Within r2SCAN+rVV10, rhombohedral SeY3 [R-3m, #166] is found to have a mean Y Bader volume of 28.5 Å3 and a mean Se Bader volume of 29.8 Å3.

Within r²SCAN, hexagonal AlC3Hf4 [P63/mmc, #194] is found to have a mean Hf Bader volume of 12.6 Å3, a mean Al Bader volume of 24.5 Å3 and a mean C Bader volume of 13.9 Å3.

monoclinic O11Te3Th2 [P21/c, #14] was studied in r²SCAN, where its mean Th Bader volume equals 17.0 Å3, its mean Te Bader volume equals 14.3 Å3 and its mean O Bader volume equals 13.0 Å3.

monoclinic ordered Sr0.5Ca0.5N [C2/m, #12] was studied in r²SCAN, where its mean Sr Bader volume equals 20.2 Å3, its mean Ca Bader volume equals 16.3 Å3 and its mean N Bader volume equals 21.5 Å3.

Within r²SCAN, SrCu2Al2 [P4/nmm] is found to have a mean Sr Bader volume of 18.5 Å3, a mean Cu Bader volume of 24.3 Å3 and a mean Al Bader volume of 14.5 Å3.

Ni3BAs [C2/m] was studied in r²SCAN, where its mean Ni Bader volume equals 10.7 Å3, its mean B Bader volume equals 6.7 Å3 and its mean As Bader volume equals 15.5 Å3.

Within r²SCAN, cubic Cr2TaW [Fm-3m, #225] is found to have a mean Ta Bader volume of 14.7 Å3, a mean W Bader volume of 18.1 Å3 and a mean Cr Bader volume of 11.8 Å3.

Within r²SCAN, monoclinic AcBa2IrO6 [C2/m, #12] is found to have a mean Ba Bader volume of 24.0 Å3, a mean Ac Bader volume of 20.3 Å3, a mean Ir Bader volume of 11.3 Å3 and a mean O Bader volume of 14.0 Å3.

Pd2AgAu [I4/mmm] was studied in r²SCAN, where its mean Pd Bader volume equals 15.7 Å3, its mean Ag Bader volume equals 14.9 Å3 and its mean Au Bader volume equals 17.9 Å3.

monoclinic As4HfNi2Pd2Ti2 [Pm, #6] was studied in r²SCAN, where its mean Hf Bader volume equals 13.1 Å3, its mean Ti Bader volume equals 10.5 Å3, its mean Ni Bader volume equals 12.4 Å3, its mean Pd Bader volume equals 18.1 Å3 and its mean As Bader volume equals 20.3 Å3.

tetragonal AuPdRhV [P4mm, #99] was studied in r²SCAN, where its mean V Bader volume equals 9.6 Å3, its mean Rh Bader volume equals 16.1 Å3, its mean Pd Bader volume equals 16.6 Å3 and its mean Au Bader volume equals 17.7 Å3.

Within r²SCAN, L12 LaPd3 is found to have a mean La Bader volume of 18.1 Å3 and a mean Pd Bader volume of 18.7 Å3.

triclinic AgI3P [P-1, #2] was studied in r2SCAN+rVV10, where its mean Ag Bader volume equals 23.1 Å3, its mean P Bader volume equals 21.0 Å3 and its mean I Bader volume equals 46.2 Å3.

hexagonal GePd2 was studied in r²SCAN, where its mean Pd Bader volume equals 16.1 Å3 and its mean Ge Bader volume equals 13.0 Å3.

monoclinic Mg(ClO3)2·6H2O [P21/c, #14] was studied in r2SCAN+rVV10, where its mean Mg Bader volume equals 4.5 Å3, its mean H Bader volume equals 1.9 Å3, its mean Cl Bader volume equals 11.6 Å3 and its mean O Bader volume equals 17.7 Å3.

rhombohedral PTe2V2 [R-3m, #166] was studied in r2SCAN+rVV10, where its mean V Bader volume equals 10.4 Å3, its mean P Bader volume equals 19.5 Å3 and its mean Te Bader volume equals 33.1 Å3.

triclinic C16H10BrN4O3Re [P-1, #2] was studied in r2SCAN+rVV10, where its mean Re Bader volume equals 14.2 Å3, its mean C Bader volume equals 10.4 Å3, its mean O Bader volume equals 19.6 Å3, its mean N Bader volume equals 12.5 Å3, its mean H Bader volume equals 6.7 Å3 and its mean Br Bader volume equals 36.5 Å3.

Within r²SCAN, monoclinic Au2Na2Si [C2/c, #15] is found to have a mean Na Bader volume of 9.8 Å3, a mean Au Bader volume of 32.0 Å3 and a mean Si Bader volume of 23.3 Å3.

rhombohedral F6MnSr [R-3, #148] was studied in r2SCAN+U, where its mean Sr Bader volume equals 17.7 Å3, its mean Mn Bader volume equals 6.1 Å3 and its mean F Bader volume equals 15.3 Å3.

triclinic AsO5S [P-1, #2] was studied in r²SCAN, where its mean As Bader volume equals 8.8 Å3, its mean S Bader volume equals 3.5 Å3 and its mean O Bader volume equals 14.6 Å3.

BiMgGa2O6 [C2/c] was studied in r²SCAN, where its mean Bi Bader volume equals 15.3 Å3, its mean Mg Bader volume equals 4.9 Å3, its mean Ga Bader volume equals 8.9 Å3 and its mean O Bader volume equals 14.5 Å3.

triclinic C22H10Cl4N2 [P-1, #2] was studied in r2SCAN+rVV10, where its mean C Bader volume equals 9.8 Å3, its mean H Bader volume equals 6.9 Å3, its mean N Bader volume equals 24.9 Å3 and its mean Cl Bader volume equals 29.0 Å3.

triclinic C26H20N6O12 [P-1, #2] was studied in r2SCAN+rVV10, where its mean C Bader volume equals 9.2 Å3, its mean H Bader volume equals 5.6 Å3, its mean O Bader volume equals 16.6 Å3 and its mean N Bader volume equals 9.2 Å3.

orthorhombic C5H5BF4KNO [Pbcm, #57] was studied in r2SCAN+rVV10, where its mean F Bader volume equals 16.2 Å3.